r2SCAN+SOC predicts that negative charge carriers (e⁻) in InS2Sc (R3m) (remark: The undoped crystal's own electrons and holes change the coefficient by 10 μV/K or more up to 10¹⁸ per cm³ at 600 K and up to 10¹⁹ at 900 K, and the second set's often at heavier doping and lower temperature too. Those values hang on the gap, and on giving electrons and holes the same relaxation time. r2SCAN usually makes a gap too narrow. HSE06 gives these bands a gap of 0.88 eV) has a Seebeck coefficient at 300 K (doping 1e+18 per cm³) of -525 μV/K, a Seebeck coefficient at 300 K (doping 1e+19 per cm³) of -329 μV/K, a Seebeck coefficient at 300 K (doping 1e+20 per cm³) of -148 μV/K and a Seebeck coefficient at 300 K (doping 1e+21 per cm³) of -52 μV/K.
PBEsol gives LaLuO3 (P3m1) (+0.75% uniaxial strain along [11-20]) a hole mass (harmonic mean over directions) of 1.149 m_e, an energy relative to the unstrained cell of 0.066 meV/atom and a uniaxial stress, positive in tension of 0.229 GPa.
r2SCAN+SOC gives negative charge carriers (e⁻) in AlO6SbZr (P4_2nm) a Seebeck coefficient at 600 K (doping 1e+18 per cm³) of -599 μV/K, a Seebeck coefficient at 600 K (doping 1e+19 per cm³) of -402 μV/K, a Seebeck coefficient at 600 K (doping 1e+20 per cm³) of -214 μV/K and a Seebeck coefficient at 600 K (doping 1e+21 per cm³) of -84 μV/K.
HSE06 predicts that NbTlZn2 (P4/mmm) has a density of states within about 0.2 eV of the Fermi level of 0.185 states/eV per atom and a mean Fermi velocity of 8.818 10⁵ m/s.
r2SCAN gives Ca2Ir2Sn (Immm) a bulk modulus of 95 GPa.
r2SCAN+U predicts that CrGaGeO6 (P4_2nm) (temp. 300 K) has a lattice thermal conductivity of 11 W/(m K), an isotopically pure lattice thermal conductivity of 11 W/(m K), a lattice thermal conductivity in 100 nm grains of 7.6 W/(m K), a lattice thermal diffusivity of 3.5 mm²/s, an isochoric heat capacity of 3.14 MJ/(m³ K) and a heat capacity weighted anharmonic linewidth percent of frequency of 2.1.
r2SCAN gives the (001) surface of MgPt5Si (P4/mmm) a surface energy of 1.8 J/m2.
r2SCAN+SOC predicts that low-temperature clinopyroxene LiO6Si2V has an orbital moments (spins along b, V) of -0.039 μB.
r2SCAN predicts that HfV3Co4Si4 (Pm) has a density of states within about 0.4 eV of the Fermi level of 0.679 states/eV per atom and an energy of mixing from HfCoSi and VCoSi in the Pnma structure of 18.36 meV/atom.
r2SCAN gives AuB2Be4Cu9S20Si4 (I-4) a density of 4.04 g/cm³, an energy above competing phases of 45 meV/atom and a cohesive energy of 4.22 eV/atom.
r2SCAN+rVV10 predicts that AgBaS3Tb (C2/m) has a mean Bader charge (Ag) of 0.37 e, a mean Bader charge (Ba) of 1.47 e, a mean Bader charge (Tb) of 1.96 e and a mean Bader charge (S) of -1.27 e.
r2SCAN+rVV10 gives Fm-3m Al(110) on Immm Sr2PdO3(001) a shortest distance across of 1.80 Å and an interface dipole of 2.05 eV.